Calculated properties

DFT-LDA predicts that trigonal BaIrAsO<sub>6</sub> (P312, no. 149) has a conventional cell volume of 126.4 Å³ and a number of formula units Z of 1. PET-MAD-S 1.6 (machine-learned potential) gives monoclinic K<sub>2</sub>CaZrS<sub>4</sub> (P2/m, no. 10) a cell volume V of 198.5 Å³ and a number of atoms in the cell of 8.